DFT results

With r2SCAN meta-GGA, we obtain for HfZr5C6 [C2/m] a modulus of rigidity (G) of 175 GPa, a Young's modulus E of 419 GPa, a transverse contraction ratio of 0.20, a volumetric mass density of 7.54 g/cm³, a modulus of hydrostatic compression of 233 GPa and a universal anisotropy factor A_U of 0.01. Calculations on YCo₃B₂ [P6/mmm] with r2SCAN meta-GGA yield a L* of 77, a redness (a*) of 0.00, a CIE 1976 b* coordinate of 5 and a CIELAB chroma C* of 5.